First-principles data

Calculations on intermetallic Ba5InGa5 (P-6m2) with r2SCAN meta-GGA yield a bulk modulus B0 of 27 GPa.

With r2SCAN+rVV10 with HSE06 band edges, we obtain for Rb on K's site in RbKS (Pnma) (in the growth that favours it most) a formation energy ΔEf with the Fermi level at the center of the bandgap of 0.07 eV.

Calculations on Pb2TiNbO6 (P4/mmm) with DFT (PBEsol) yield a V/N of 12.6 Å3/atom.

With r2SCAN+rVV10, we obtain for C4H7N3O6 (P21/c) an E_above_hull of 477 meV atom⁻¹, an energy of cohesion of 4.33 eV/atom and a density ρ of 1.69 g/cm^3.

With r2SCAN meta-GGA, we obtain for the zirconium cobalt silicide ZrCo6Si4 (P-6m2) (remark: metallic, and in good metals electrons carry most of the heat) a K/G of 1.79, a longitudinal speed of sound of 7.16 km s⁻¹, a transverse acoustic velocity of 4.05 km s⁻¹, a mean sound speed of 4.51 km s⁻¹, a characteristic Debye temperature Θ of 590 K and a theoretical minimum κL of 1.6 W/(m·K).

Calculations on LiNiAl2 (Fm-3m) with phonons alone in r2SCAN, at 300 K yield an electron mean free path λ at 300 K (r2SCAN) of 21.9 nm.

Calculations on the molybdenum phosphide Mo12P7 (P-6) with r2SCAN meta-GGA yield a reflectance at 450 nm of 57 %, a reflectance at 550 nm of 58 %, a reflectance at 633 nm of 59 % and a reflectance at 650 nm of 59 %.

Calculations on intermetallic IrNiPd4 (Amm2) with r2SCAN meta-GGA yield a V/N of 14.4 Å3/atom.

Calculations on NH4VBP2O8(OH) (P21/c) with r2SCAN+U shifted to the HSE06 gap yield an index of refraction at 589 nm along a principal axis tilted 26° from a of 1.60, an index of refraction along b at a wavelength of 589 nm of 1.62 and an index of refraction at 589 nm for light polarized 40° from the c-axis of 1.64.

Calculations on the indium mercury bismuth phosphide InHgBi2P2 (Pm) with PET-OMat-S (machine-learned potential) yield a bulk modulus B0 of 31 GPa.

Calculations on Sc8GeTe4Se3 (R-3m) with r2SCAN meta-GGA yield a reflectance at 450 nm of 26 %, a reflectance at 550 nm of 32 %, a reflectance at 633 nm of 32 % and a reflectance at 650 nm of 32 %.

With r2SCAN meta-GGA, we obtain for intermetallic NiPt6Ag (P4/mmm) a density ρ of 18.5 g/cm^3.